Simulation summary

r2SCAN+rVV10 predicts that CuAu₃(100) deposited on MgO(100) has a minimum distance across the interface d_min of 2.03 Å and an interface dipole of 1.69 eV.
r2SCAN+rVV10 predicts that P3121 BeF2(10-10) on P21/c HfO2(10-1) has a minimum distance across the interface d_min of 1.57 Å.
r2SCAN+rVV10 predicts that cubic TaN(100) deposited on KMgF₃(100) has a minimum distance across the interface d_min of 2.11 Å and an interface dipole of 1.36 eV.
r2SCAN+rVV10 gives Pm-3m TmIn3(110) on I-42d AgAlSe2(101) a minimum distance across the interface d_min of 2.68 Å and an interface dipole of -0.997 eV.
r2SCAN+rVV10 predicts that NiB(010) deposited on tetragonal GeO₂(100) has a minimum distance across the interface d_min of 1.38 Å and an interface dipole of -0.600 eV.
r2SCAN+rVV10 gives YSb(100) deposited on ZnAl₂Te₄(100) a minimum distance across the interface d_min of 3.21 Å and an interface dipole of 0.0569 eV.
r2SCAN+rVV10 predicts that Pt(111) deposited on Ca₃VN₃(010) has a minimum distance across the interface d_min of 2.10 Å and an interface dipole of 3.47 eV.
r2SCAN+rVV10 predicts that cubic C(110) deposited on SrWO₄(112), coincidence cell 2 has a minimum distance across the interface d_min of 1.42 Å.
r2SCAN+rVV10 gives P-43m Cu3NbSe4(100) on Pnma SrHfO3(101) a minimum distance across the interface d_min of 1.84 Å and an interface dipole of -0.539 eV.
r2SCAN+rVV10 gives β-W(100) deposited on ZnO(101̄0) a minimum distance across the interface d_min of 1.88 Å and an interface dipole of -0.15 eV.
r2SCAN+rVV10 gives ThP(100) deposited on BiOBr(001) a minimum distance across the interface d_min of 3.08 Å.
r2SCAN+rVV10 gives I4/mcm W5Si3(110) on P-4m2 AlInAs2(100) [zincblende (110)] a minimum distance across the interface d_min of 2.39 Å and an interface dipole of 0.287 eV.